Within PBEsol+U, ilmenite-type NiMnO₃ is found to have a high-frequency dielectric constant ε∞ of 7.41, a vibrational part of the static dielectric constant of 5.49, an optical refractive index of 2.72, a Δn of 0.167, a below-bandgap Fresnel reflectance of 0.214 and an electronic polarizability αe of 7.73 Å³ per formula unit.

Within HSE06, K₂Sn₂S₅ (#15) is found to have a high-frequency dielectric constant ε∞ of 4.92, an optical refractive index of 2.22, a Δn of 0.206, a below-bandgap Fresnel reflectance of 0.143 and an electronic polarizability αe of 31.8 Å³ per formula unit.

Within r2SCAN and r2SCAN+rVV10, HgCdTe₂ (#60) is found to have a high-frequency dielectric constant ε∞ of 8.83, a vibrational part of the static dielectric constant of 5.36, an optical refractive index of 2.97, a Δn of 0.341, a below-bandgap Fresnel reflectance of 0.246 and an electronic polarizability αe of 22.9 Å³ per formula unit.

KBaPSe4 (Pnma) was studied in r2SCAN and r2SCAN+rVV10, where its high-frequency dielectric constant ε∞ equals 4.54, its vibrational part of the static dielectric constant equals 4.87, its optical refractive index equals 2.13, its Δn equals 0.149, its below-bandgap Fresnel reflectance equals 0.131 and its electronic polarizability αe equals 28.0 Å³ per formula unit.

LiBa₄Sb₃O₁₂ (#229) was studied in HSE06, where its high-frequency dielectric constant ε∞ equals 3.89, its optical refractive index equals 1.97, its Δn equals 0.000, its below-bandgap Fresnel reflectance equals 0.107 and its electronic polarizability αe equals 32.7 Å³ per formula unit.

Within HSE06, BaAgP (#194) is found to have a high-frequency dielectric constant ε∞ of 9.74, an optical refractive index of 3.12, a Δn of 0.556, a below-bandgap Fresnel reflectance of 0.265 and an electronic polarizability αe of 13.7 Å³ per formula unit.

Within r2SCAN and r2SCAN+rVV10, BaY₂Se₄ (#63) is found to have a high-frequency dielectric constant ε∞ of 6.26, a vibrational part of the static dielectric constant of 9.78, an optical refractive index of 2.50, a Δn of 0.046, a below-bandgap Fresnel reflectance of 0.184 and an electronic polarizability αe of 30.7 Å³ per formula unit.

Within r2SCAN, Rb₂ZnH₄ (#62) is found to have a high-frequency dielectric constant ε∞ of 2.90, a vibrational part of the static dielectric constant of 3.99, an optical refractive index of 1.70, a Δn of 0.006, a below-bandgap Fresnel reflectance of 0.068 and an electronic polarizability αe of 11.9 Å³ per formula unit.

Within r2SCAN, HfZrO₄ (#109) is found to have a high-frequency dielectric constant ε∞ of 4.52, a vibrational part of the static dielectric constant of 25.8, an optical refractive index of 2.13, a Δn of 0.127, a below-bandgap Fresnel reflectance of 0.130 and an electronic polarizability αe of 9.83 Å³ per formula unit.

Within r2SCAN+U and HSE06, Na2Mn(SO4)2·4H2O (P21/c) is found to have a high-frequency dielectric constant ε∞ of 2.25, a vibrational part of the static dielectric constant of 3.82, an optical refractive index of 1.50, a Δn of 0.007, a below-bandgap Fresnel reflectance of 0.040 and an electronic polarizability αe of 17.7 Å³ per formula unit.

SrCa₂S₃ (#71) was studied in r2SCAN, where its high-frequency dielectric constant ε∞ equals 4.48, its vibrational part of the static dielectric constant equals 6.75, its optical refractive index equals 2.12, its Δn equals 0.002, its below-bandgap Fresnel reflectance equals 0.128 and its electronic polarizability αe equals 18.9 Å³ per formula unit.

Within HSE06, MgMnHfS₄ (#74) is found to have a high-frequency dielectric constant ε∞ of 5.76, an optical refractive index of 2.40, a Δn of 0.197, a below-bandgap Fresnel reflectance of 0.170 and an electronic polarizability αe of 21.9 Å³ per formula unit.

Within HSE06, CdAs2O6 (P-31m) is found to have a high-frequency dielectric constant ε∞ of 3.59, an optical refractive index of 1.90, a Δn of 0.136, a below-bandgap Fresnel reflectance of 0.096 and an electronic polarizability αe of 11.0 Å³ per formula unit.

GaAl₂As₃ (#9) was studied in HSE06, where its high-frequency dielectric constant ε∞ equals 8.92, its optical refractive index equals 2.99, its Δn equals 0.006, its below-bandgap Fresnel reflectance equals 0.248 and its electronic polarizability αe equals 23.7 Å³ per formula unit.

Hf₂Pd₂InSb (#122) was studied in r2SCAN, where its high-frequency dielectric constant ε∞ equals 18.5, its vibrational part of the static dielectric constant equals 4.11, its optical refractive index equals 4.30, its Δn equals 0.013, its below-bandgap Fresnel reflectance equals 0.388 and its electronic polarizability αe equals 25.8 Å³ per formula unit.

AlSnO(BO₃) (#62) was studied in HSE06, where its high-frequency dielectric constant ε∞ equals 3.95, its optical refractive index equals 1.99, its Δn equals 0.163, its below-bandgap Fresnel reflectance equals 0.109 and its electronic polarizability αe equals 9.43 Å³ per formula unit.

Rb₄OBr₂ (#139) was studied in HSE06, where its high-frequency dielectric constant ε∞ equals 2.50, its optical refractive index equals 1.58, its Δn equals 0.024, its below-bandgap Fresnel reflectance equals 0.051 and its electronic polarizability αe equals 19.7 Å³ per formula unit.

Within r2SCAN, SrCa2V2O8 (R-3) is found to have a high-frequency dielectric constant ε∞ of 3.67, a vibrational part of the static dielectric constant of 12.3, an optical refractive index of 1.92, a Δn of 0.000, a below-bandgap Fresnel reflectance of 0.099 and an electronic polarizability αe of 19.1 Å³ per formula unit.

Within HSE06, LiNb3O8 (C2/c) is found to have a high-frequency dielectric constant ε∞ of 4.83, an optical refractive index of 2.20, a Δn of 0.143, a below-bandgap Fresnel reflectance of 0.140 and an electronic polarizability αe of 18.5 Å³ per formula unit.

Experimentally, BiVO4 (Pbcn) has a refractive index of 2.5 (pucherite, orthorhombic, at 671 nm, middle principal value, lithium line). orthorhombic BiVO₄ was studied in HSE06, where its high-frequency dielectric constant ε∞ equals 5.22, its optical refractive index equals 2.28, its Δn equals 0.060, its below-bandgap Fresnel reflectance equals 0.153 and its electronic polarizability αe equals 11.1 Å³ per formula unit.

Within HSE06, LaCuW2O8 (P-1) is found to have a high-frequency dielectric constant ε∞ of 4.26, an optical refractive index of 2.06, a Δn of 0.156, a below-bandgap Fresnel reflectance of 0.121 and an electronic polarizability αe of 20.3 Å³ per formula unit.

Sr4MnTiO8 (Cmmm) was studied in r2SCAN+U and HSE06, where its high-frequency dielectric constant ε∞ equals 4.51, its vibrational part of the static dielectric constant equals 20.4, its optical refractive index equals 2.12, its Δn equals 0.038, its below-bandgap Fresnel reflectance equals 0.130 and its electronic polarizability αe equals 23.8 Å³ per formula unit.

Within PBEsol+U, BaMnSbF (#129) is found to have a high-frequency dielectric constant ε∞ of 7.60, a vibrational part of the static dielectric constant of 7.23, an optical refractive index of 2.76, a Δn of 0.589, a below-bandgap Fresnel reflectance of 0.219 and an electronic polarizability αe of 16.0 Å³ per formula unit.

Measurements on CuCl (F-43m) find an electronic permittivity of 3.7. zinc-blende CuCl was studied in r2SCAN, where its high-frequency dielectric constant ε∞ equals 4.50.

Within r2SCAN, CsLiSO₃·2H₂O (#8) is found to have a high-frequency dielectric constant ε∞ of 2.39, a vibrational part of the static dielectric constant of 3.26, an optical refractive index of 1.55, a Δn of 0.020, a below-bandgap Fresnel reflectance of 0.046 and an electronic polarizability αe of 11.5 Å³ per formula unit.

CoPdPt₂O₆ (#65) was studied in r2SCAN+U and HSE06, where its high-frequency dielectric constant ε∞ equals 7.22, its vibrational part of the static dielectric constant equals 3.58, its optical refractive index equals 2.69, its Δn equals 0.177, its below-bandgap Fresnel reflectance equals 0.209 and its electronic polarizability αe equals 17.9 Å³ per formula unit.

Within r2SCANh, TiTa₂O₄N₂ (#2) is found to have a high-frequency dielectric constant ε∞ of 7.12, a lowest optical phonon frequency at Γ of 98 cm⁻¹ and a highest zone-centre phonon wavenumber with the longitudinal-optical (LO) correction of 849 cm⁻¹.

When Nd2O3 (P-3m1) is measured, the refractive index is 1.95 (at 2000 nm). Nd₂O₃ (#164) was studied in r2SCAN, where its high-frequency dielectric constant ε∞ equals 4.39, its vibrational part of the static dielectric constant equals 16.0, its optical refractive index equals 2.10, its Δn equals 0.036, its below-bandgap Fresnel reflectance equals 0.125 and its electronic polarizability αe equals 9.81 Å³ per formula unit.

Na₂CrF₄ (#14) was studied in r2SCAN+U and HSE06, where its high-frequency dielectric constant ε∞ equals 2.02, its vibrational part of the static dielectric constant equals 4.00, its optical refractive index equals 1.42, its Δn equals 0.036, its below-bandgap Fresnel reflectance equals 0.030 and its electronic polarizability αe equals 5.38 Å³ per formula unit.

Within r2SCAN, SrAg₂S₂ (#141) is found to have a high-frequency dielectric constant ε∞ of 5.73, a vibrational part of the static dielectric constant of 6.39, an optical refractive index of 2.39, a Δn of 0.006, a below-bandgap Fresnel reflectance of 0.169 and an electronic polarizability αe of 17.4 Å³ per formula unit.

Cu₃V₂O₉(O₂) (#12) was studied in HSE06, where its high-frequency dielectric constant ε∞ equals 4.63, its optical refractive index equals 2.15, its Δn equals 0.546, its below-bandgap Fresnel reflectance equals 0.134 and its electronic polarizability αe equals 28.5 Å³ per formula unit.

La₄Al₂O₉ (#14) was studied in HSE06, where its high-frequency dielectric constant ε∞ equals 3.40, its optical refractive index equals 1.84, its Δn equals 0.030, its below-bandgap Fresnel reflectance equals 0.088 and its electronic polarizability αe equals 25.2 Å³ per formula unit.